Calculated properties

Fr2NbSeCl5 in I4mm; r2SCAN; volume of the conventional unit cell 604.7 Å³; number of formula units Z 2